r2SCAN gives Ba4Au2In (space group Cmmm) an imaginary part of the interband dielectric function at 0.5 eV of 35, an imaginary part of the interband dielectric function at 0.75 eV of 29, an imaginary part of the interband dielectric function at 1 eV of 25, an imaginary part of the interband dielectric function at 1.25 eV of 21, an imaginary part of the interband dielectric function at 1.5 eV of 15 and an imaginary part of the interband dielectric function at 2 eV of 6.2.

r2SCAN gives Zr4RhPd (space group Cmmm) an imaginary part of the interband dielectric function at 0.5 eV of 51, an imaginary part of the interband dielectric function at 0.75 eV of 44, an imaginary part of the interband dielectric function at 1 eV of 38, an imaginary part of the interband dielectric function at 1.25 eV of 34, an imaginary part of the interband dielectric function at 1.5 eV of 34 and an imaginary part of the interband dielectric function at 2 eV of 27.

r2SCAN gives NbRh6Pt2 (space group C2/m) an imaginary part of the interband dielectric function at 3 eV of 22 and an imaginary part of the interband dielectric function at 5 eV of 5.7.

r2SCAN gives Rh₂CuSi (space group P4/mmm, tetragonal) an imaginary part of the interband dielectric function at 0.5 eV of 28, an imaginary part of the interband dielectric function at 0.75 eV of 23, an imaginary part of the interband dielectric function at 1 eV of 23, an imaginary part of the interband dielectric function at 1.25 eV of 25, an imaginary part of the interband dielectric function at 1.5 eV of 22 and an imaginary part of the interband dielectric function at 2 eV of 18.